Calculated properties

Within r2SCAN, ordered Si0.25Ge0.75 in #156 (-1.5% (0001) biaxial strain) is found to have an energy relative to the unstrained cell of 6.880 meV/atom and a mean in-plane stress, positive in tension of -3.043 GPa.

Within r2SCAN, AlP in #136 (+0.5% (100) biaxial strain) is found to have an energy relative to the unstrained cell of 0.446 meV/atom and a mean in-plane stress, positive in tension of 0.675 GPa.

Within PBEsol, ZnCdMg2Se4 in #8 (-1.6% (001) biaxial strain) is found to have an energy relative to the unstrained cell of 2.785 meV/atom and a mean in-plane stress, positive in tension of -1.102 GPa.

Zn2Si2PAs3 in C2 (+1% biaxial strain in the (001) plane) was studied in PET-OMat-S (machine-learned potential), where its energy relative to the unstrained cell equals 1.879 meV/atom and its mean in-plane stress, positive in tension equals 1.385 GPa.

Within PBEsol, Al2PtIrMg4 in #187 (+2% (0001) biaxial strain) (remark: doubtful) is found to have an energy relative to the unstrained cell of 9.429 meV/atom.

ZnO2 in Pa-3 (-4.5% biaxial strain in the (001) plane, other dimensions held) was studied in SevenNet-l3i5 (machine-learned potential), where its energy relative to the unstrained cell equals 47.42 meV/atom and its mean in-plane stress, positive in tension equals -18.77 GPa.

TiSi2-type Al2Ru (+0.75% uniaxial deformation along [010]) was studied in MACE-MPA-0 (machine-learned potential), where its energy relative to the unstrained cell equals 0.686 meV/atom and its uniaxial stress, positive in tension equals 2.103 GPa.

Ruddlesden–Popper Sr3Ti2O7 in I4/mmm (+1.6% biaxial strain in the (001) plane, other dimensions held) was studied in LDA, where its energy relative to the unstrained cell equals 7.133 meV/atom and its mean in-plane stress, positive in tension equals 5.905 GPa.

Within rigid-ion Morse (force field), Ti2CaBaO6 in #38 (-1.5% (010) biaxial strain) (remark: doubtful) is found to have an energy relative to the unstrained cell of 6.236 meV/atom and a mean in-plane stress, positive in tension of -5.600 GPa.

Within PBEsol, TcCsF6 in #166 (-1.5% (0001) biaxial strain) is found to have an energy relative to the unstrained cell of 0.945 meV/atom and a mean in-plane stress, positive in tension of -0.367 GPa.

Mg2K3F7 in #139 (-3% (001) biaxial strain) was studied in PET-OMAD-S (machine-learned potential), where its energy relative to the unstrained cell equals 10.84 meV/atom and its mean in-plane stress, positive in tension equals -4.466 GPa.

Within SevenNet-l3i5+D3(BJ) (machine-learned potential), Li2TeCl6 in #162 (+4.5% uniaxial deformation along [1-100]) is found to have an energy relative to the unstrained cell of 5.314 meV/atom and a uniaxial stress, positive in tension of 1.552 GPa.

SrLa2Hg3 in P4/mmm (+4.5% shear strain between [100] and [001]) was studied in PET-MAD-S 1.6 (machine-learned potential), where its energy relative to the unstrained cell equals 4.383 meV/atom and its shear stress equals 0.992 GPa.

Ru2MoNb3 in #123 (-2% (001) biaxial strain) was studied in PBEsol (remark: doubtful), where its energy relative to the unstrained cell equals 15.97 meV/atom.

Within LDA, CoPS in #31 (+2% uniaxial deformation along [100]) is found to have an energy relative to the unstrained cell of 4.195 meV/atom and a uniaxial stress, positive in tension of 5.247 GPa.

Within r2SCAN, GaHg2AgS4 in #121 (under biaxial strain of +2% in the (001) plane, other dimensions fixed) is found to have an energy relative to the unstrained cell of 7.563 meV/atom and a mean in-plane stress, positive in tension of 2.438 GPa.

Within PBEsol, CaSr5O6 in #12 (under biaxial strain of -3% in the (010) plane, other dimensions fixed) is found to have an energy relative to the unstrained cell of 23.98 meV/atom and a mean in-plane stress, positive in tension of -8.114 GPa.

L12 Pt3Fe in #221 (under biaxial strain of +1.6% in the (001) plane, other dimensions fixed) was studied in SevenNet-0 (machine-learned potential) (remark: not the ground state), where its energy relative to the unstrained cell equals 11.99 meV/atom and its mean in-plane stress, positive in tension equals 7.814 GPa.

MgPb3Se4 in #166 (+0.75% uniaxial deformation along [1-100]) was studied in PET-OMAD-S (machine-learned potential), where its energy relative to the unstrained cell equals 0.216 meV/atom and its uniaxial stress, positive in tension equals 0.341 GPa.